Simulation summary

According to r2SCAN, trinickel silicide (I-4) has a magnetic moment of 0.00 μB per formula unit.

At the r2SCAN level, Ni2Ti3Zr (C2/m) shows a magnetic moment of 0.42 μB per formula unit.

At the LDA level, Zn5Ag2Ni (Amm2) shows a magnetic moment of 0.00 μB per formula unit.

At the HSE06 level, CuSc2S2Te2O14 (P-1) (remark: another spin order may be lower) shows a magnetic moment of 1.00 μB per formula unit.

At the r2SCAN level, SmLaCs2S4 (Pmma) (remark: 4f moments left out) shows a magnetic moment of 0.00 μB per formula unit.

According to r2SCAN+rVV10, Cd2BiBr (Pna21) has a magnetic moment of 0.00 μB per formula unit.

At the r2SCAN+rVV10 level, RbY2AsS2 (P-3m1) shows a magnetic moment of 0.00 μB per formula unit.

At the r2SCAN+rVV10 level, Be7ZnCd2Te10 (Pmm2) shows a magnetic moment of 0.00 μB per formula unit.

At the r2SCAN+U+rVV10 level, Cs2VCl4F2 (C2/m) shows a magnetic moment of 0.00 μB per formula unit.

According to r2SCAN, UGaSi (Imma) has a magnetic moment of 0.00 μB per formula unit.

According to r2SCAN, tetratantalum hafnium pentacarbide (R-3m) has a magnetic moment of 0.00 μB per formula unit.

According to LDA, GaMgY (P4/nmm) has a magnetic moment of 0.00 μB per formula unit.

At the r2SCAN level, Ti6Ga2C (Fm-3m) shows a magnetic moment of 2.89 μB per formula unit.

At the r2SCAN level, MoLiO3 (R3c) shows a magnetic moment of 0.00 μB per formula unit.

According to LDA, Co2Pt3Ni (C2/m) has a magnetic moment of 5.12 μB per formula unit.

At the PBEsol level, Fe3Ni6GeSi2 (P-3m1) (remark: another spin order may be lower) shows a magnetic moment of 9.39 μB per formula unit.

At the HSEsol level, Ru2Co (P-6m2) (remark: another spin order may be lower) shows a magnetic moment of 2.69 μB per formula unit.

According to r2SCAN+D4, (C6O2Cl4)(Cl2) (P21/c) has a magnetic moment of 0.00 μB per formula unit.

According to r2SCAN+U, NiZnO3 (R-3) has a magnetic moment of 0.00 μB per formula unit.

At the r2SCAN+rVV10 level, Rb3BP2 (C2/c) shows a magnetic moment of 0.00 μB per formula unit.

At the PBE level, Al3NiY3Ge2 (P-62m) shows a magnetic moment of 0.00 μB per formula unit.

At the r2SCAN level, Cu4LuYO8 (I-4) (remark: another spin order may be lower) shows a magnetic moment of 2.00 μB per formula unit.

At the LDA level, Al2Fe3 (Fdd2) shows a magnetic moment of 6.34 μB per formula unit.

According to r2SCAN+rVV10, vanadium oxymonochloride (Pmmn) (remark: other calculations of this phase find no net moment) has a magnetic moment of 2.00 μB per formula unit.